First-principles data

| Compound | Space group | Case | Functional | Remark | Result |
|---|---|---|---|---|---|
| V5SiC2 | I4/mcm | dilute B solute on C's site | r2SCAN | - | solution energy at the solubility limit -0.12 eV; ΔV 1.1 Å³ per solute atom |
| hexagonal Mn₃Ge | P6₃/mmc | single bismuth impurity atom | r2SCAN | it replaces Ge | solution energy at the solubility limit 1.47 eV; ΔV 19.5 Å³ per solute atom |
| C49 zirconium disilicide | - | single arsenic impurity atom | r2SCAN | it replaces Si | solution energy at the solubility limit 0.75 eV; ΔV 3.7 Å³ per solute atom |
| Ru₇IrO₁₆ | Immm | single copper impurity atom | r2SCAN | it replaces Ru | solution energy at the solubility limit 0.72 eV; ΔV -1.2 Å³ per solute atom; μ_solute -0.5 Bohr magnetons |